Calculated properties

Calculations on electron carriers in cubic cadmium hexafluorozirconate (CdZrF6) [Fm-3m] with HSE06+SOC yield a largest ratio of power factor to scattering time at 600 K with a thermopower of at least 100 μV/K in magnitude of 9.5 ×10¹⁰ W/(m K² s).

Calculations on HfTiCu3 [P4mm] (1 + 1 superlattice) with DFT (LDA) yield a net magnetic moment μ of 0.02 μB/atom.

Calculations on orthorhombic GeAsTe2 [Pmmm] with r2SCAN+rVV10 yield a mean atoms-in-molecules (AIM) basin volume for Ge of 19.9 Å^3, a mean atoms-in-molecules (AIM) basin volume for As of 22.6 Å^3 and a mean atoms-in-molecules (AIM) basin volume for Te of 30.0 Å^3.

Calculations on tetragonal plutonium nickel antimonide (Pu2NiSb4) [P-4m2] with r2SCAN+rVV10 yield a Fermi-level DOS projected onto Pu 6d orbitals (per eV per Pu atom) of 0.20, a Fermi-level DOS projected onto Pu 5f orbitals (per eV per Pu atom) of 1.01, a Fermi-level DOS projected onto Ni 3d orbitals (per eV per Ni atom) of 0.29, a Fermi-level DOS projected onto Sb 5s orbitals (per eV per Sb atom) of 0.011 and a Fermi-level DOS projected onto Sb 5p orbitals (per eV per Sb atom) of 0.20.

Calculations on Rb2MnP4O12 [P21/c] with r2SCAN+U yield a largest magnetic moment from the spin density integrated over an atomic sphere of 4.30 μB and an E(best non-AM order) − E(best AM order) of -0.9 meV per magnetic atom.

With DFT (r2SCAN), we obtain for monoclinic silica (SiO2) [C2/m] a stiffness coefficient c11 of 67.0 GPa, a stiffness coefficient c12 of 47.8 GPa, a stiffness coefficient c13 of -1.3 GPa, a stiffness coefficient c22 of 73.4 GPa, a stiffness coefficient c23 of 26.6 GPa and a stiffness coefficient c33 of 83.6 GPa.

With DFT (r2SCAN), we obtain for monoclinic zinc palladium gallium oxide (ZnPdGaO4) [C2/m] an unscreened plasma frequency of 0.24 eV, an rms band velocity at the Fermi level of 1.01 ×10⁵ m/s, a ρ·λ of 963 ×10⁻¹⁶ Ω m², a lowest plasma frequency ωp of 0.21 eV, a ħω_p (max) of 0.26 eV and a figure of merit ρλ along the optimal transport axis of 752 ×10⁻¹⁶ Ω m².

Calculations on tetragonal Ba-Ag-Ga-Sn compound Ba2Ag4Ga3Sn [P-4m2] with DFT (r2SCAN) yield a reflectance (λ = 450 nm) of 56 %, a reflectance (λ = 550 nm) of 66 %, a reflectance (λ = 633 nm) of 66 % and a reflectance (λ = 650 nm) of 66 %.

Calculations on monoclinic yttrium tantalum aluminum carbide (Y2Ta4Al3C3) [C2/c] with DFT (r2SCAN) yield a net spin magnetic moment including spin–orbit interaction of 0.72 μB per formula unit.

With DFT (r2SCAN), we obtain for tetragonal Hf-Rh compound Hf5Rh3 [P4/mmm] a bulk modulus K of 165 GPa.

With DFT (r2SCAN), we obtain for orthorhombic Mn-Cu-Au compound MnCu4Au [Cmmm] an E_f of -0.07 eV per atom.

Calculations on hexagonal Mg-Pd-In compound Mg2PdIn [P6_3/mmc] with DFT (r2SCAN) yield a DOS at the Fermi level of 0.34 per eV per atom.